DFT results

trigonal Li6CdIn5 intermetallic in P3m1; GGA-PBEsol; cell volume V 226.9 Å³; number of formula units Z 1
orthorhombic Nb3MoRu2 intermetallic in Cmmm; GGA-PBEsol; unit cell volume (Z = 2) 188.5 Å³; volume per atom 15.71 Å³